Simulation summary

At the r²SCAN+U level, brannerite-type V₂CoO₆ shows a vibrational contribution to the free energy at 50 K of 75 meV/atom, a vibrational contribution to the free energy at 100 K of 73 meV/atom, a vibrational contribution to the free energy at 200 K of 65 meV/atom, a vibrational contribution to the free energy at 298 K of 50 meV/atom, a vibrational contribution to the free energy at 600 K of -31 meV/atom and a vibrational contribution to the free energy at 1000 K of -192 meV/atom.
According to r²SCAN, MgSnAs₂O₈ (No. 12) has a vibrational contribution to the free energy at 50 K of 78 meV/atom, a vibrational contribution to the free energy at 100 K of 77 meV/atom, a vibrational contribution to the free energy at 200 K of 69 meV/atom, a vibrational contribution to the free energy at 298 K of 55 meV/atom, a vibrational contribution to the free energy at 600 K of -23 meV/atom and a vibrational contribution to the free energy at 1000 K of -180 meV/atom.
According to r²SCAN+rVV10, Cu₃Se₂O₆Br₂ (No. 12) has a vibrational contribution to the free energy at 50 K of 56 meV/atom, a vibrational contribution to the free energy at 100 K of 53 meV/atom, a vibrational contribution to the free energy at 200 K of 37 meV/atom, a vibrational contribution to the free energy at 298 K of 13 meV/atom, a vibrational contribution to the free energy at 600 K of -97 meV/atom and a vibrational contribution to the free energy at 1000 K of -299 meV/atom.
According to r²SCAN, rock-salt LiH has a vibrational contribution to the free energy at 50 K of 115 meV/atom, a vibrational contribution to the free energy at 100 K of 114 meV/atom, a vibrational contribution to the free energy at 200 K of 112 meV/atom, a vibrational contribution to the free energy at 298 K of 104 meV/atom, a vibrational contribution to the free energy at 600 K of 56 meV/atom and a vibrational contribution to the free energy at 1000 K of -57 meV/atom.
At the r²SCAN+rVV10 level, ZnB2C8N8 (P-3m1) shows a vibrational contribution to the free energy at 50 K of 119 meV/atom, a vibrational contribution to the free energy at 100 K of 117 meV/atom, a vibrational contribution to the free energy at 200 K of 107 meV/atom, a vibrational contribution to the free energy at 298 K of 90 meV/atom, a vibrational contribution to the free energy at 600 K of 9 meV/atom and a vibrational contribution to the free energy at 1000 K of -147 meV/atom.
According to r²SCAN, CsPO₂F₂ (No. 62) has a vibrational contribution to the free energy at 50 K of 69 meV/atom, a vibrational contribution to the free energy at 100 K of 64 meV/atom, a vibrational contribution to the free energy at 200 K of 43 meV/atom, a vibrational contribution to the free energy at 298 K of 15 meV/atom, a vibrational contribution to the free energy at 600 K of -106 meV/atom and a vibrational contribution to the free energy at 1000 K of -320 meV/atom.
According to r²SCAN, Bi₃CuZr₅ (No. 193) has a vibrational contribution to the free energy at 50 K of 24 meV/atom, a vibrational contribution to the free energy at 100 K of 19 meV/atom, a vibrational contribution to the free energy at 200 K of -4 meV/atom, a vibrational contribution to the free energy at 298 K of -38 meV/atom, a vibrational contribution to the free energy at 600 K of -187 meV/atom and a vibrational contribution to the free energy at 1000 K of -445 meV/atom.
At the r²SCAN level, NaPr₂S₂O₈F₃ (No. 15) shows a vibrational contribution to the free energy at 50 K of 78 meV/atom, a vibrational contribution to the free energy at 100 K of 77 meV/atom, a vibrational contribution to the free energy at 200 K of 66 meV/atom, a vibrational contribution to the free energy at 298 K of 49 meV/atom, a vibrational contribution to the free energy at 600 K of -39 meV/atom and a vibrational contribution to the free energy at 1000 K of -208 meV/atom.